Computed values

Calculations on beta-hafnium nitride iodide with r2SCAN+rVV10 yield a volume of the conventional unit cell (hexagonal axes) of 370.8 Å³ and a number of formula units Z of 6.
Calculations on orthorhombic AgZn₂Cl₅ (No. 63) with r2SCAN+rVV10 yield a volume of the conventional unit cell of 821.1 Å³ and a number of formula units Z of 4.
With BEEF-vdW, we obtain for tetragonal TaAgZn₆ (No. 123) a volume of the conventional unit cell of 126.5 Å³ and a number of atoms in the cell of 8.
Calculations on hexagonal Ba₃SrCa₅ (No. 193) with DFT-r2SCAN yield a volume of the conventional unit cell of 924.7 Å³ and a number of formula units Z of 2.
With N12, we obtain for monoclinic In₆PAs₂Sb₃ (No. 8) a volume of the conventional unit cell of 738.3 Å³ and a number of formula units Z of 2.
Calculations on hexagonal ZrNbAl (No. 194) with TM yield a volume of the conventional unit cell (6 atoms) of 111.1 Å³.
With DFT-HSE06, we obtain for MnCo2Ge (Fm-3m) a volume of the conventional unit cell (16 atoms) of 187.3 Å³.
Calculations on tetragonal CuAlGe₂P₄ (No. 82) with r2SCAN+rVV10 yield a volume of the conventional unit cell (Z = 2) of 308.5 Å³.